Calculated properties

Compound, Space group, Theory, Result
Co, Im-3m, SevenNet-l3i5 (machine-learned potential), unit-cell volume (2 atoms) 21.97 Å³
Ag5MgZn4, #123, r²SCAN, unit-cell volume 159.9 Å³; number of formula units Z 1; volume per atom 15.99 Å³
CrNb5Ta2, #55, r²SCAN, unit-cell volume (16 atoms) 281.1 Å³
Zr4ZnGa, I422, HSE06, unit-cell volume 242.6 Å³; number of formula units Z 2; volume per atom 20.22 Å³
BaCs2F4, #62, r2SCAN+rVV10, unit-cell volume 733.6 Å³; number of formula units Z 4
Au3YZn2, #65, r²SCAN, unit-cell volume (12 atoms) 223.0 Å³
Ga4YZr2, #139, r²SCAN, unit-cell volume 278.5 Å³; number of formula units Z 2
hexagonal La2O2S, P-3m1, vdW-DF-cx, unit-cell volume 97.27 Å³; number of formula units Z 1